crystal, space group, functional, magnetic moment per formula unit [μB]
NbCsF₃, "Pm3̄m, #221", r2SCAN, 0.00
La3Mn4Sn4, Immm, r2SCAN, 0.00